Calculated properties

compound & symmetry & system & method & result \\
\hline
orthorhombic manganese oxyhydroxide (MnO(OH)) & Pmn2$_1$, No. 31 & double counting: following, kelvin: 600 & PBEsol+DMFT at 600 K & magnetic-ion character at the poorer band edge in DMFT, set to 0 if gapless or if a wide band determines the gap 67 % \\
monoclinic LiOH·H$_2$O & C2/m, No. 12 & - & DFT-HSE06 & theoretical minimum direct energy gap 6.97 eV \\
triclinic Ga1 K1 S6 Sn2 & P1, No. 1 & - & DFT-r2SCAN & magnetic moment per atom 0.0 μ_B/atom \\
PbSe & Cmcm & - & DD-RSH-CAM with spin-orbit coupling & theoretical DD-RSH-CAM direct–fundamental gap difference E$_g$,dir − E$_g$ 0.00 eV \\